Crystal & Space group & Theory & Remark & Total magnetic moment [μB/formula unit] \\
\hline
V3Cr2O9 & No. 9 & r2SCAN & another spin order may be lower & 9.00 \\
ScBa3B9O18 & No. 176 & r2SCAN & - & 0.00 \\
Pd5Co3 & No. 123 & r2SCAN & - & 7.48 \\
Pb2Mn & No. 140 & HSE06 & - & 0.00 \\
Ru3Zr2Y & No. 164 & r2SCAN & - & 0.00 \\
Cu2MgMn3O8 & R-3m & r2SCAN+rVV10 & - & 9.00 \\
PbAl4Co5 & No. 123 & r2SCAN & doubtful; another spin order may be lower & 1.22 \\
Ni4ThLa3 & No. 156 & r2SCAN & - & 0.2 \\
HgPtPd4Gd2 & No. 65 & r2SCAN & - & 0.00 \\
ThY4As5 & No. 71 & r2SCAN & - & 0.00 \\
Ir2EuSi2 & No. 139 & rVV10 & - & 6.76 \\
Al13Hf7Sc15C28 & No. 146 & r2SCAN & - & 0.00 \\
Ti13Si3B20 & No. 187 & r2SCAN & - & 0.00 \\
AlGaCo4Ti2 & No. 119 & MS-B86bl & another spin order may be lower & 2.03 \\
NiLiNa3O3 & No. 9 & r2SCAN & another spin order may be lower & 2.0 \\
Al5Ni2Co2Pt & No. 8 & PBEsol & another spin order may be lower & 0.52 \\
Rb2KCu3P2 & R-3m & r2SCAN+rVV10 & - & 0.00 \\
WCo3 & I4/mmm & r2SCAN & - & 0.00 \\
Nb4Pd & Fmmm & r2SCAN+rVV10 & - & 0.00 \\
RbCaF3 & Pm-3m & r2SCAN+rVV10 & - & 0.00 \\
HfVS3Se & No. 156 & MGGAC & another spin order may be lower & 1.02 \\
Sr2BiRhO6 & C2/m & r2SCAN & - & 0.00 \\
SnHgLi2Te4 & No. 121 & HSE06+D3 & - & 0.00 \\
FeRh4La2P3 & No. 115 & r2SCAN & another spin order may be lower & 2.85 \\